{"compound": "Ba3MnHf2O9", "space_group": "P-3m1", "method": "r2SCAN+U", "mean electron mass [m_e]": 2.50}
{"compound": "Ac2AsH3", "space_group": "C2/m", "method": "r2SCAN", "mean electron mass [m_e]": 0.41}
{"compound": "Fr2KI3", "space_group": "P-3m1", "method": "r2SCAN+rVV10", "mean electron mass [m_e]": 0.34}
{"compound": "Rb2Sr(SeO4)2", "space_group": "R-3m", "method": "r2SCAN", "mean electron mass [m_e]": 0.54}
{"compound": "NaSrScCl6", "space_group": "P-31c", "method": "r2SCAN+rVV10", "mean electron mass [m_e]": 16.00}
{"compound": "TlInCd2F4Cl2", "space_group": "I4mm", "method": "rVV10", "mean electron mass [m_e]": 0.58}
{"compound": "AgAuF5", "space_group": "C2/c", "method": "r2SCAN+rVV10", "mean electron mass [m_e]": 2.50}
{"compound": "Cu2CdSnSe2S2", "space_group": "C2", "method": "r2SCAN", "mean electron mass [m_e]": 0.06}
{"compound": "Sr2AuAs", "space_group": "Fm-3m", "method": "r2SCAN+rVV10", "mean electron mass [m_e]": 0.16}
{"compound": "Ba2BiInSe5", "space_group": "Cmc21", "method": "r2SCAN+rVV10", "mean electron mass [m_e]": 0.25}
{"compound": "Li2MgGeS4", "space_group": "I-4", "method": "r2SCAN, without spin-orbit coupling, over all directions", "mean electron mass [m_e]": 1.07}
{"compound": "InGaS3", "space_group": "Cmc21", "system": "+2.4% (010) biaxial strain, out-of-plane dimension fixed", "method": "rev-vdW-DF2", "mean electron mass [m_e]": 0.17}
{"compound": "Be6ZnS2Se5", "space_group": "R3m", "method": "HSE06", "mean electron mass [m_e]": 0.35}
{"compound": "C10H9BrO5", "space_group": "P-1", "method": "r2SCAN+rVV10", "mean electron mass [m_e]": 2.80}
{"compound": "ZrNbO4", "space_group": "C2/m", "method": "r2SCAN", "mean electron mass [m_e]": 1.50}
{"compound": "SrCu2O2", "space_group": "I41/amd", "method": "r2SCAN, over all directions", "mean electron mass [m_e]": 0.48}